DFT results

Crystal & Symmetry & Method & net magnetization [Bohr magnetons per atom] \\
\hline
CaVO$_3$ & C2/m, #12 & r2SCAN & 0.20 \\
BaCoPtO$_4$ & P1, #1 & r2SCAN+U & 0.00 \\
Sb$_3$SeS$_3$ & P$\bar{1}$, #2 & r2SCAN+D4 & 0.00 \\
SrBiMnFeO$_6$ & R3, #146 & r2SCAN+U & 0.80 \\